Computed values

DFT-PBEsol gives a two-dimensional crystal of GeSSe (in the SnSSe lattice) a calculated minimum vertical band gap of 0.725 eV. DFT-r2SCAN predicts that orthorhombic Cr3Au5 (Cmmm) (biaxial ε_∥ = +1.5%, (001) plane) (remark: not the ground state) has a density of states within about 0.2 eV of the Fermi energy of 0.463 states/eV per atom, a spin polarisation in the vicinity of the Fermi level of 33.31 % and a maximum local spin moment of 3.941 Bohr magnetons. AMSET without the carriers' screening of phonons (r²SCAN's bands fitted to HSE06's, with spin-orbit coupling) gives monoclinic PbSn3Se4 (Pm) (temperature: 900, bands: hse06, carriers: electrons, doping: 19) a POP share of the total electron scattering rate at 900 K (pure crystal) of 92 %, a polar optical phonon scattering rate of electrons in the pure crystal at 900 K of 144.7 per ps, an electrical conductivity σ calculated with AMSET for 10¹⁹ cm⁻³ electron doping at 900 K of 54 S/cm and an n-type Seebeck coefficient S (10¹⁹ cm⁻³, 900 K, AMSET) of -364 μV/K. DFT-HSE06 predicts that monoclinic Ag2Ni3Cl8 (C2/m) has a maximum absolute local magnetic moment on Ni (atomic-sphere integration) of 1.69 Bohr magnetons and a maximum absolute local magnetic moment on Cl (atomic-sphere integration) of 0.12 Bohr magnetons. r²SCAN+rVV10 gives Rb5Pa3Te8 (R-3m) a total magnetic moment per atom of 0.00 Bohr magnetons per atom. r²SCAN+rVV10 gives amorphous Al51Si49 oxynitride with 43% N (remark: a learned potential made the glass) an electronic dielectric constant ε_el of 3.20 and a static dielectric constant (electronic + ionic) of 7.59. r²SCAN+rVV10 gives monoclinic Ba3Bi6MgSe13 (P2_1/m) an occupied Se 4p band center relative to the valence band maximum of -2.15 eV. DFT-r2SCAN gives tetragonal InAlMoO6 (P4_2nm) (evaluated at temperature T = 600 K) a κ_L of 4.0 W/m·K, an isotopically pure κ_ph of 4.0 W/m·K, a κ_L at 100 nm grain size of 3.4 W/m·K, a lattice thermal diffusivity of 1.1 mm²/s, a constant-volume heat capacity of 3.48 MJ/(m³ K) and a heat-capacity-weighted anharmonic linewidth-to-frequency ratio in percent of 4.9. r²SCAN+rVV10 predicts that ScGaTe2Se (Pnma) has a crystal density of 5.20 g/cm^3, an energy above the convex hull of competing phases of 22 meV per atom and an atomisation energy per atom of 4.06 eV per atom. When SnS (Pnma) is measured, the surface electron affinity is 3.65 eV (single crystal, 300 K, XPS and IPES). DFT-HSE06 gives the (101) face of herzenbergite (SnS) (Sn termination above Sn and S, from the bulk band edges) a surface electron affinity (EA) of 3.65 eV. DFT-r2SCAN predicts that tetragonal Pt2NiIn (I4/mmm) has a shear modulus of elasticity of 63.8 GPa, a tensile modulus of 173 GPa, a Poisson's coefficient ν of 0.35, a crystal density of 15.3 g/cm^3, a bulk modulus under hydrostatic loading of 194 GPa and a universal anisotropic index of 0.46. mBEEF predicts that CrRu2Ga2 (I4/mmm) has a calculated energy gap of 0.00 eV.